Simulation summary

r2SCAN predicts that AlScYZn in F-43m has a λ at the reflectance dip of 470 nm and a R_min at the reflectivity dip of 50 %. r2SCAN with HSE06 band edges gives interstitial H in AlSiO3 in P-31m an ε(-/+) − Ev of 3.68 eV and an Ec − ε(-/+) of 3.13 eV. r2SCAN predicts that Al3CaFe2 in P4/mmm has a softest optical mode frequency at q = 0 (negative if unstable) of 113.4 cm⁻¹. r2SCAN predicts that the 193Ir Mössbauer spectrum of Ir3Zn5 in Cmmm has a mean isomer shift δ with respect to metallic iridium of -0.97 mm/s.